First-principles data

Q: What does r2SCAN give for Ti4CuS8 in F-43m, no. 216?
A: The magnetic moment is 0.00 μB/formula unit.

Q: What does PBEsol give for Co2Pd3PtNi2 in Amm2 (remark: another spin order may be lower)?
A: The magnetic moment is 6.55 μB/formula unit.